First-principles data

When hexagonal Ga1 Ni2 Y1 (10-13) (P63/mmc) (spin-unpolarized) is calculated with r2SCAN+rVV10, the γ_surf is 1.69 J m⁻².

When CrB-type ZrSi (111) is calculated with r²SCAN, the γ_surf is 1.60 J m⁻².

We ran r2SCAN+rVV10 on tetragonal Cd2 Hg2 Te5 Zn1 (100) (I-4m2) and found that its γ_surf is 0.33 J m⁻².

We ran r²SCAN on tetragonal La5 Si1 Te4 (001) (I4/m) (12.7-Å-thick slab) and found that its γ_surf is 0.48 J m⁻².